Computed values

Within r2SCAN + spin-orbit coupling, positive charge carriers (holes) in CsCl-type CdO (remark: The undoped crystal's own electrons and holes change the coefficient by 10 μV/K or more up to 10²¹ per cm³ at 300 K, up to 10²¹ at 600 K and up to 10²¹ at 900 K, and the second set's often at heavier doping and lower temperature too. Those values hang on the overlap, and on giving electrons and holes the same relaxation time. r2SCAN can close a real gap. HSE06 gives these bands no gap) is found to have a Seebeck coefficient at 900 K and a carrier concentration of 1e+18 cm⁻³ of 6 μV K⁻¹, a Seebeck coefficient at 900 K and a carrier concentration of 1e+19 cm⁻³ of 7 μV K⁻¹, a Seebeck coefficient at 900 K and a carrier concentration of 1e+20 cm⁻³ of 17 μV K⁻¹ and a Seebeck coefficient at 900 K and a carrier concentration of 1e+21 cm⁻³ of 83 μV K⁻¹.
Within DFT-r2SCAN, Sr2Rh4PtSn3 (P-4m2) is found to have an interband ε_2 at 0.5 eV of 65, an interband ε_2 at 0.75 eV of 51, an interband ε_2 at 1 eV of 40, an interband ε_2 at 1.25 eV of 26, an interband ε_2 at 1.5 eV of 23 and an interband ε_2 at 2 eV of 15.
Bi3CuS5 (C2/m) was studied in HSE06 + spin-orbit coupling, where its undoped Seebeck coefficient at 300 K equals -101 μV K⁻¹, its undoped Seebeck coefficient at 600 K equals -55 μV K⁻¹ and its undoped Seebeck coefficient at 900 K equals -42 μV K⁻¹.
the ordered Cd0.6Zn0.4Te0.2Se0.8(1 0 0) surface (Imm2) (terminated by Cd3Zn2TeSe4 over Cd3Zn2TeSe4, from the bulk band edges) was studied in DFT-HSE06, where its CBM depth below vacuum equals 4.38 eV.
the potassium bismuth oxide K11Bi5O12 (Cm) was studied in DFT-HSE06, where its calculated bandgap equals 1.89 eV.
Within r2SCAN and HSE06, Sr2Ir(OH)8 (P2_1/c) is found to have an ε(0) of 8.2.
the sodium copper uranium chloride NaCu2UCl8 (P-1) was studied in r2SCAN+U, where its m*_DOS (electrons) equals 10 m_e, its effective conduction band density of states (300 K) equals 8.4e+20 cm^-3, its energy distance to the next-lowest conduction band with the same spin orientation equals 1.01 eV, its hole eff. mass equals 21 m_e, its hole density-of-states effective mass equals 9.4 m_e and its effective valence band density of states (300 K) equals 7.3e+20 cm^-3.
Within r2SCAN+rVV10, the indium telluride In2Te5 (I4/m) (absolute temperature 600 K) is found to have a phonon frequency below which 50% of the heat is carried for a grain size of 100 nm of 31 1/cm and a phonon frequency below which 90% of the heat is carried for a grain size of 100 nm of 70 1/cm.
C at the Si position in β-MoSi2 (P6_222) was studied in r2SCAN with HSE06 band edges, where its (2−/4−) thermodynamic transition level above the valence band edge equals 0.48 eV and its (2−/4−) thermodynamic transition level below the conduction band edge equals 0.06 eV.
the W-Mo compound W4Mo5 (I4/mmm) was studied in DFT-r2SCAN, where its volumetric mass density equals 14.24 g/cm^3, its E_compound − E_competing phases equals 9 meV per atom, its energy of cohesion equals 6.67 eV/atom and its DOS at the Fermi level equals 0.44 per eV per atom.
the ZrTaIr2GeSb(1 0 1) surface (P-4m2) was studied in DFT-r2SCAN (remark: may be polar), where its surface energy equals 1.87 J m-2.
Within HISS, the Ru-Pd-Ni compound RuPdNi2 (P4/mmm) is found to have a calculated bandgap of 0.00 eV.
Within r2SCAN+rVV10, a (11-20)-oriented surface of cesium lead thallium bromide CsPbTlBr6 (P312) (d_slab = 11.3 Å) (remark: doubtful: it includes the strain energy of another functional's geometry) is found to have a surface energy of 0.16 J m-2.
Pa2ScB6C3 (P6/mmm) was studied in DFT-r2SCAN, where its total DOS at the Fermi energy calculated with SOC equals 0.50 per eV per atom.
HfZrTiTeSe5 (P1) was studied in r2SCAN+D3(BJ), where its enthalpy of formation equals -1.37 eV/atom.
Within DFT-r2SCAN, BaPaNbO6 (P-31c) is found to have a VB1–VB2 splitting of 0.00 eV.
Fe at the Ni position (15-fold site) in nickel boride Ni5B3 (Fmmm) (sublattice concentration 1/20) was studied in DFT-HSE06, where its near-Fermi-level density of states (DOS, window half-width ≈ 0.4 eV) equals 0.309 states/eV per atom, its spin polarization ratio near the Fermi energy equals -2.33 %, its total spin magnetic moment of the cell equals 2.849 μ_B and its highest spin moment of any atom equals 2.801 μ_B.
Within r2SCAN+rVV10, the lanthanum yttrium silver antimonide LaYAg2Sb4 (P4mm) is found to have a second-order elastic constant C11 of 125 GPa, a second-order elastic constant C12 of 59.7 GPa, a second-order elastic constant C13 of 50.3 GPa, a second-order elastic constant C33 of 86.5 GPa, a second-order elastic constant C44 of 36.2 GPa and a second-order elastic constant C66 of 53.6 GPa.
the Mg-Au-In compound MgAu6In (P-6m2) was studied in DFT-PBEsol, where its mean atomic volume equals 17.4 Å³ per atom.
the chromium fluoride CrF5 (C2/c) was studied in r2SCAN+U+rVV10, where its 3d orbital population per Cr atom (occupied states) equals 3.6, its occupied Cr 3d band center relative to the valence band maximum equals -4.39 eV, its 2p orbital population per F atom (occupied states) equals 5.4 and its occupied F 2p band center relative to the valence band maximum equals -3.06 eV.
Within DFT-PBEsol, the Y-Ni-Zn compound YNiZn4 (R3m) is found to have a near-Fermi-level density of states (DOS, window half-width ≈ 0.2 eV) of 0.535 states/eV per atom.
BaPt4Ga4 (P42/nmc) was studied in DFT-r2SCAN, where its average net Bader charge per Ba atom equals 1.37 e, its average net Bader charge per Pt atom equals -1.00 e and its average net Bader charge per Ga atom equals 0.66 e.
Co4GaGe3 (R3) was studied in AM05, where its near-Fermi-level density of states (DOS, window half-width ≈ 0.4 eV) equals 0.735 states/eV per atom, its spin polarization ratio near the Fermi energy equals -22.57 % and its highest spin moment of any atom equals 0.252 μ_B.
Within DFT-PBEsol, the Ta-V-W-Cr compound Ta2V2WCr (P4mm) is found to have a mean atomic volume of 14.7 Å³ per atom.
Within DFT-HSE06, the Ag-In-Bi compound AgIn2Bi (R3m) is found to have a calculated E_g^SOC of 0.00 eV.
NaCl-type SnTe was studied in r2SCAN + spin-orbit coupling (remark: The undoped crystal's own electrons and holes change the coefficient by 10 μV/K or more up to 10¹⁸ per cm³ at 300 K, up to 10¹⁹ at 600 K and up to 10²⁰ at 900 K, and the second set's often at heavier doping and lower temperature too. Those values hang on the gap, and on giving electrons and holes the same relaxation time. r2SCAN usually makes a gap too narrow. HSE06 gives these bands a gap of 0.06 eV), where its n_i(300 K) equals 4.5e+17 cm^-3, its n_i(600 K) equals 6e+18 cm^-3 and its n_i(900 K) equals 2.4e+19 cm^-3.
Positive charge carriers (holes) in sodium zinc germanide Na2ZnGe (Cmcm) was studied in r2SCAN + spin-orbit coupling (remark: The undoped crystal's own electrons and holes change the coefficient by 10 μV/K or more up to 10²⁰ per cm³ at 300 K, up to 10²⁰ at 600 K and up to 10²⁰ at 900 K, and the second set's often at heavier doping and lower temperature too. Those values, of which some even have their sign reversed, hang on the overlap, and on giving electrons and holes the same relaxation time. r2SCAN can close a real gap. HSE06 gives these bands no gap), where its Seebeck coefficient at 900 K and a carrier concentration of 1e+18 cm⁻³ equals -52 μV K⁻¹, its Seebeck coefficient at 900 K and a carrier concentration of 1e+19 cm⁻³ equals -49 μV K⁻¹, its Seebeck coefficient at 900 K and a carrier concentration of 1e+20 cm⁻³ equals -21 μV K⁻¹ and its Seebeck coefficient at 900 K and a carrier concentration of 1e+21 cm⁻³ equals 87 μV K⁻¹.
Within r2SCAN+rVV10, Cu2MgSnTe4 (P-42m) (at 300 K) (remark: metallic, and in good metals electrons carry most of the heat; the lattice part leaves out scattering by electrons, so may be too high) is found to have a lattice contribution to the thermal conductivity parallel to a of 7.5 W m-1 K-1, a phonon thermal conductivity along b of 7.5 W m-1 K-1 and a LTC along the c-axis of 6.0 W m-1 K-1.
Interstitial S in bismuth indium sulfide BiInS3 (P2_1/m) was studied in r2SCAN+rVV10 with HSE06 band edges (remark: further charges may be stable), where its (2+/0) thermodynamic transition level above the valence band edge equals 0.79 eV, its (2+/0) thermodynamic transition level below the conduction band edge equals 1.18 eV, its (0/2−) thermodynamic transition level above the valence band edge equals 1.42 eV and its (0/2−) thermodynamic transition level below the conduction band edge equals 0.55 eV.
Within DFT-r2SCAN, the zirconium palladium carbide Zr6PdC4 (Cmcm) is found to have a principal EFG component V_zz at the Pd site of -13.8 ×10²¹ V/m², a η of the EFG at Pd of 0.38, an absolute value of the nuclear quadrupole coupling constant of palladium of 221 MHz and a position of the highest-frequency peak in the palladium NQR spectrum of 64.6 MHz.
Within DFT-r2SCAN, monazite-type LaAsO4 (absolute temperature 600 K) is found to have a median phonon MFP for thermal transport of 5.7 nm, a thermal-conductivity-weighted median phonon group velocity of 2.4 km/s and a median lifetime of the phonons responsible for heat conduction of 2.2 ps.
the thallium osmium oxide Tl4OsO5 (I4) was studied in r2SCAN+rVV10, where its conduction-band effective mass parallel to the ab plane equals 1.1 m_e and its electron effective mass along the c axis equals 2.0 m_e.